First-principles data

- Mn5CH3 (Cmcm): PBEsol unit-cell volume 248.8 Å³, number of atoms in the cell 36
- IrRhP4 (No. 7): HSE06 conventional cell volume 178.6 Å³, number of formula units Z 2
- Pd: GFN1-xTB (tight binding) cell volume V (4 atoms) 63.37 Å³
- Co3NiAl3 (No. 160): r²SCAN (remark: doubtful) volume of the conventional unit cell (hexagonal axes, Z = 3) 257.6 Å³